[r2SCAN+rVV10] Sr2AuSb in Fm-3m: K_0 = 43 GPa
[r2SCAN+rVV10] ThTe2I2 in C2/m, No. 12 (remark: without LO-TO splitting): ω_max(Γ) = 205 cm-1